Calculated properties

Q: What does r²SCAN give for CoNi15Al4 in P4/mmm?
A: The unit cell volume (20 atoms) is 217.8 Å³ and the volume per atom is 10.89 Å³.